| Compound | Theory | Interface spacing [Å] |
|---|---|---|
| cobalt(0001)/gallium phosphate (01−12) interface | r2SCAN+rVV10 | 1.35 |
| copper(001)/Sr-terminated strontium hafnate (010) interface | r2SCAN+rVV10 | 2.32 |
| niobium(110)/zirconium monosilicide (210) interface | r2SCAN+rVV10 | 1.97 |
| beryllium(0001)/cuprous oxide (111) interface | r2SCAN+rVV10 | 0.76 |